Simulation summary

- triclinic FeKO4P (P-1), transition: Néel: r2SCAN+U fit to orders, mean field mean-field Néel temperature T_N from energy mapping 133 K
- NaNiF4 (Cmc21), transition: Néel: r2SCAN+U fit to orders mean-field Néel temperature T_N from energy mapping 279 K, Curie-Weiss temperature from energy mapping -63 K, magnon band width W_mag (fit to spin configurations) 190 meV, magnon velocity from energy mapping 52.4 km/s
- cubic BaF6Ni2 (Fm-3m), transition: Néel: r2SCAN fit to orders, mean field mean-field Néel temperature T_N from energy mapping 444 K
- TcClF3 (P-4n2), transition: Néel: r2SCAN fit to orders mean-field Néel temperature T_N from energy mapping 198 K, Curie-Weiss temperature from energy mapping -258 K, magnon band width W_mag (fit to spin configurations) 35 meV, magnon velocity from energy mapping 12.3 km/s